Simulation summary

- Ir1 Sn2 [Cmce]: r²SCAN total magnetic moment per formula unit 0.00 μB